Simulation summary

Compound & Space group & Method & Unit cell volume (Z = 2) [Å³] \\
\hline
Ni$_{5}$Ti$_{4}$Li$_{4}$Ge$_{5}$ & I$\bar{4}$ & DFT-r2SCAN & 478.1 \\